According to HSE06, the barium scandium oxide Ba3Sc4O9 [R-3, No. 148] has a theoretical lowest direct band-gap energy E_dir of 5.393 eV.
At the r²SCAN level, intermetallic TaNb4W4 [I4/mmm, No. 139] shows a nearest-neighbour W–W distance of 2.76 Å, a shortest Nb–W distance of 2.77 Å and a shortest Ta–W distance of 2.83 Å.
At the r²SCAN level, the (11-20) facet of strontium closo-dodecaborate [P31c, No. 159] (terminated by H (out of BH2) over H (out of BH), H, B (out of BH), H, B, B, BH (out of BH2) and BH, from the bulk band edges) shows a conduction band minimum below the vacuum level of 1.69 eV.
According to PET-MAD-S 1.6 (machine-learned potential), NaMgLaAg [F-43m] has a minimum optical phonon frequency ω_min at the Γ point (imaginary modes negative) of 70.84 1/cm.
According to r2SCAN+DMFT at 600 K with no U on the anions and a fixed double counting, the cadmium titanium selenide CdTi2Se4 [Fd-3m, No. 227] (double counting: fixed, bands: r2scan, kelvin: 600) has a magnetic-ion character at the poorer band edge in DMFT, set to 0 if gapless or if a wide band determines the gap of 0.00 %.
At the r2SCAN+SOC level, intermetallic NbCuNi6 [Cmmm, No. 65] (-1% biaxial strain in the (001) plane) shows an atomic volume of 11.3 Å3/atom.
According to r2SCAN+rVV10 with HSE06 band edges, the cubic Cu3TaS4 (110)/orthorhombic perovskite NdGaO3 (100) interface (remark: 4f levels left out) has a valence band offset ΔEv (positive if lower in NdGaO3) of 2.43 eV and a conduction band offset ΔEc (positive if lower in NdGaO3) of -0.397 eV.
According to r2SCAN+U, 2H delafossite silver cobaltite (at 300 K) has a median MFP of heat-carrying phonons of 100 nm, a thermal-conductivity-weighted median phonon group velocity of 4.6 km/s and a median τph (heat carriers) of 19 ps.
According to G0W0@r2SCAN, BGGSe [P1, No. 1] has a theoretical minimum direct gap minus fundamental gap from G0W0, excluding exciton binding of 0.00 eV.
According to r2SCAN+U shifted to the HSE06 gap, the thallium nickel fluoride Tl2Ni3F8 [C2/m, No. 12] has a static refractive index n(0) of 1.67, an electronic part of the relative permittivity (εel) of 2.80, a real part of the complex refractive index at 589 nm of 1.70, a birefringence in the long-wavelength limit of 0.035, a birefringence at 589 nm of 0.044 and an Abbe number of 32.
According to r²SCAN, intermetallic CaCu8In3 [R3m, No. 160] has an interband part of Im ε(ω) at a photon energy of 3 eV of 11 and an interband part of Im ε(ω) at a photon energy of 5 eV of 5.6.
According to r2SCAN+rVV10 with HSE06 band edges, Pbam PbZrO3(100) on Fm-3m Rb2O(110) has a valence band offset ΔEv (positive if lower in Rb2O) of -1.39 eV and a conduction band offset ΔEc (positive if lower in Rb2O) of -0.607 eV.
At the r2SCAN+U and HSE06 level, NiAs2O4 [P4_2/mbc, No. 135] shows a frequency of the strongest IR mode of 454 1/cm, an IR intensity of the most intense mode of 1722 km/mol, a sum of infrared (IR) band intensities of 4620 km/mol and a highest polar longitudinal optical phonon frequency of 800 1/cm.
According to r²SCAN, Sm3WO6(BO3) [P6_3, No. 173] (at 600 K) has a lattice thermal conductivity of 1.8 W/m·K, a lattice contribution to thermal conductivity in the isotopically pure limit of 1.9 W/m·K, a phonon thermal conductivity κph in grains of size 100 nm of 1.6 W/m·K, a lattice contribution to the thermal diffusivity of 0.60 mm²/s, a CV per unit volume of 2.99 MJ/(m³ K) and a Cv-weighted anharmonic phonon linewidth as % of frequency of 5.1.
At the r2SCAN with HSE06's shift level, amorphous (SiO2)0.815(TiO2)0.127(P2O5)0.058 (remark: a learned potential made the glass) shows a theoretical Eg (Tauc) of 5.176 eV and a RI at 633 nm of 1.536.
At the r2SCAN+rVV10 level, rhombohedral HgIn (11-20) grown on cubic SrSe (100) shows a shortest interatomic distance across the interface of 2.90 Å and an interface dipole Δ of 1.18 eV.
According to GW (G0W0@HSE06), Al2SiO5 [Pnnm] has a theoretical lowest direct band-gap energy E_dir of 8.196 eV and a median photon energy hν for optical transitions of 16.73 eV. When it is measured, the band gap is 9.2 eV (andalusite, 300 K, normal-incidence specular reflectance).
At the r2SCAN+rVV10 level, MgCd3S4 [Pmn21] shows an atomic volume of 24.3 Å3/atom.
At the rev-vdW-DF2 level, CdLaYAl [F-43m] shows a D(E) averaged from about 0.2 eV below to about 0.2 eV above EF of 0.829 states/eV per atom and an average electron speed at the Fermi level of 2.843 10⁵ m/s.
According to r2SCAN+rVV10, Pa-3 CuS2(100) on Fm-3m NdSb(100) has a work of separation (WoS) of 0.80 J m-2, a shortest interatomic distance across the interface of 2.49 Å and an interfacial contact potential of 1.31 eV.
At the r²SCAN level, the Se 3d core level of Sr2SnSe3F2 [Pnma, No. 62] (reference: 2H-NbSe2, in space group 194) shows a BE relative to the VBM of 52.92 eV, a XPS chemical shift of -0.18 eV, an initial-state shift of -1.04 eV and a screening contribution to the core-level shift of 0.86 eV.
At the HSE06 with spin–orbit coupling level, the zirconium titanium nickel arsenide ZrTi2Ni4As4 [Pm, No. 6] shows an intrinsic thermopower at 300 K of 0 μV/K, an intrinsic thermopower at 600 K of 1 μV/K and an intrinsic thermopower at 900 K of 3 μV/K.
At the r2SCAN+rVV10 level, cubic HfN (100) grown on orthorhombic Ni2Si (100) shows a work of separation (WoS) of 3.58 J m-2, a shortest interatomic distance across the interface of 1.90 Å and an interfacial contact potential of -2.42 eV.
At the r²SCAN level, intermetallic InMn2Rh3 [P4/mmm, No. 123] shows an atomic volume of 14.9 Å3/atom.